At the HSE06 with spin–orbit coupling level, electrons in Ru2SbAs3 (Pm) shows a maximum PF/τ at 300 K of 7.8 ×10¹⁰ W/(m K² s), a maximum PF/τ at 600 K of 27 ×10¹⁰ W/(m K² s) and a maximum PF/τ at 900 K of 54 ×10¹⁰ W/(m K² s).
At the HSE06 with spin–orbit coupling level, electrons in Ag2Al2Te3S (C2) shows a maximum PF/τ at 300 K of 1.7 ×10¹⁰ W/(m K² s), a maximum PF/τ at 600 K of 6.2 ×10¹⁰ W/(m K² s) and a maximum PF/τ at 900 K of 16 ×10¹⁰ W/(m K² s).
According to HSE06 with spin–orbit coupling, holes in Cs2LiY(BH4)6 (Fm-3) has a maximum PF/τ at 300 K of 18 ×10¹⁰ W/(m K² s), a maximum PF/τ at 600 K of 38 ×10¹⁰ W/(m K² s) and a maximum PF/τ at 900 K of 50 ×10¹⁰ W/(m K² s).
According to r2SCAN with spin–orbit coupling, electrons in BaSr3Ti4O12 (P4/mmm) has a maximum PF/τ at 300 K of 25 ×10¹⁰ W/(m K² s), a maximum PF/τ at 600 K of 65 ×10¹⁰ W/(m K² s) and a maximum PF/τ at 900 K of 98 ×10¹⁰ W/(m K² s).
At the r2SCAN with spin–orbit coupling level, holes in LuBiO3 (Pnma) shows a max. power factor/τ (Seebeck magnitude ≥ 100 μV/K, T = 300 K) of 6.0 ×10¹⁰ W/(m K² s).
According to HSE06, holes in HoIrSi3 (I4mm) has a maximum PF/τ at 300 K of 0.097 ×10¹⁰ W/(m K² s), a maximum PF/τ at 600 K of 0.36 ×10¹⁰ W/(m K² s) and a maximum PF/τ at 900 K of 0.52 ×10¹⁰ W/(m K² s).
At the r2SCAN with spin–orbit coupling level, electrons in HPC-Bi2O3 shows a max. power factor/τ (Seebeck magnitude ≥ 100 μV/K, T = 300 K) of 5.7 ×10¹⁰ W/(m K² s).
At the HSE06 with spin–orbit coupling level, electrons in chalcopyrite CdSnAs2 shows a maximum PF/τ at 300 K of 0.57 ×10¹⁰ W/(m K² s), a maximum PF/τ at 600 K of 1.7 ×10¹⁰ W/(m K² s) and a maximum PF/τ at 900 K of 3.3 ×10¹⁰ W/(m K² s).
According to r2SCAN with spin–orbit coupling, electrons in pyrargyrite Ag3SbS3 (remark: The undoped crystal's own electrons and holes change the coefficient by 10 μV/K or more up to 10¹⁸ per cm³ at 900 K, and the second set's often at heavier doping and lower temperature too. Those values hang on the gap, and on giving electrons and holes the same relaxation time. r2SCAN usually makes a gap too narrow. HSE06 gives these bands a gap of 1.64 eV) has a maximum PF/τ at 300 K of 11 ×10¹⁰ W/(m K² s), a maximum PF/τ at 600 K of 30 ×10¹⁰ W/(m K² s) and a maximum PF/τ at 900 K of 44 ×10¹⁰ W/(m K² s).
At the HSE06 with spin–orbit coupling level, holes in BiSiTe3 (P-31m) shows a maximum PF/τ at 300 K of 9.0 ×10¹⁰ W/(m K² s), a maximum PF/τ at 600 K of 25 ×10¹⁰ W/(m K² s) and a maximum PF/τ at 900 K of 41 ×10¹⁰ W/(m K² s).
At the HSE06 with spin–orbit coupling level, electrons in YAgZnF6 (P-31c) shows a maximum PF/τ at 300 K of 3.0 ×10¹⁰ W/(m K² s) and a maximum PF/τ at 600 K of 9.0 ×10¹⁰ W/(m K² s).
According to r2SCAN with spin–orbit coupling, electrons in LaY2In3Te6 (C2/m) (remark: The undoped crystal's own electrons and holes change the coefficient by 10 μV/K or more up to 10¹⁸ per cm³ at 300 K, up to 10²⁰ at 600 K and up to 10²⁰ at 900 K, and the second set's often at heavier doping and lower temperature too. Those values, of which some even have their sign reversed, hang on the gap, and on giving electrons and holes the same relaxation time. r2SCAN usually makes a gap too narrow. HSE06 gives these bands a gap of 0.28 eV) has a maximum PF/τ at 300 K of 19 ×10¹⁰ W/(m K² s), a maximum PF/τ at 600 K of 39 ×10¹⁰ W/(m K² s) and a maximum PF/τ at 900 K of 52 ×10¹⁰ W/(m K² s).
According to r2SCAN with spin–orbit coupling, electrons in Hg2SO4 (P2/c) has a maximum PF/τ at 300 K of 3.1 ×10¹⁰ W/(m K² s), a maximum PF/τ at 600 K of 8.4 ×10¹⁰ W/(m K² s) and a maximum PF/τ at 900 K of 15 ×10¹⁰ W/(m K² s).
At the HSE06 with spin–orbit coupling level, holes in HfTiSe4 (P2/m) shows a max. power factor/τ (Seebeck magnitude ≥ 100 μV/K, T = 300 K) of 4.8 ×10¹⁰ W/(m K² s).
At the HSE06 with spin–orbit coupling level, electrons in MgCdO2 (Cm) shows a maximum PF/τ at 300 K of 2.2 ×10¹⁰ W/(m K² s), a maximum PF/τ at 600 K of 6.2 ×10¹⁰ W/(m K² s) and a maximum PF/τ at 900 K of 11 ×10¹⁰ W/(m K² s).
According to HSE06 with spin–orbit coupling, electrons in BaSr2As2 (P-3m1) has a maximum PF/τ at 300 K of 11 ×10¹⁰ W/(m K² s), a maximum PF/τ at 600 K of 31 ×10¹⁰ W/(m K² s) and a maximum PF/τ at 900 K of 49 ×10¹⁰ W/(m K² s).
According to r2SCAN with spin–orbit coupling, electrons in Y2Se3 (Fddd) has a maximum PF/τ at 300 K of 11 ×10¹⁰ W/(m K² s), a maximum PF/τ at 600 K of 28 ×10¹⁰ W/(m K² s) and a maximum PF/τ at 900 K of 45 ×10¹⁰ W/(m K² s).
According to HSE06 with spin–orbit coupling, holes in Cu2ZnIn2S5 (Cm) has a maximum PF/τ at 300 K of 6.8 ×10¹⁰ W/(m K² s), a maximum PF/τ at 600 K of 13 ×10¹⁰ W/(m K² s) and a maximum PF/τ at 900 K of 24 ×10¹⁰ W/(m K² s).
According to r2SCAN with spin–orbit coupling, electrons in Ba8As5F (I-4) has a max. power factor/τ (Seebeck magnitude ≥ 100 μV/K, T = 600 K) of 9.5 ×10¹⁰ W/(m K² s).
At the HSE06 with spin–orbit coupling level, holes in SiTe2 (P21/c) shows a max. power factor/τ (Seebeck magnitude ≥ 100 μV/K, T = 300 K) of 3.0 ×10¹⁰ W/(m K² s).
According to HSE06 with spin–orbit coupling, electrons in Al2SiS (I-42d) has a max. power factor/τ (Seebeck magnitude ≥ 100 μV/K, T = 300 K) of 4.8 ×10¹⁰ W/(m K² s) and a max. power factor/τ (Seebeck magnitude ≥ 100 μV/K, T = 600 K) of 18 ×10¹⁰ W/(m K² s).
According to r2SCAN with spin–orbit coupling, electrons in tetragonal CaTiO3 has a maximum PF/τ at 300 K of 30 ×10¹⁰ W/(m K² s), a maximum PF/τ at 600 K of 66 ×10¹⁰ W/(m K² s) and a maximum PF/τ at 900 K of 100 ×10¹⁰ W/(m K² s).
According to r2SCAN with spin–orbit coupling, holes in C18H15AgN4O4 (P-1) (remark: The holes are so heavy that they may hop rather than move in bands, which the calculation assumes) has a maximum PF/τ at 300 K of 2.6 ×10¹⁰ W/(m K² s), a maximum PF/τ at 600 K of 1.6 ×10¹⁰ W/(m K² s) and a maximum PF/τ at 900 K of 1.1 ×10¹⁰ W/(m K² s).
At the HSE06 with spin–orbit coupling level, electrons in ZnInGaTeS3 (P1) shows a maximum PF/τ at 300 K of 2.1 ×10¹⁰ W/(m K² s), a maximum PF/τ at 600 K of 8.3 ×10¹⁰ W/(m K² s) and a maximum PF/τ at 900 K of 18 ×10¹⁰ W/(m K² s).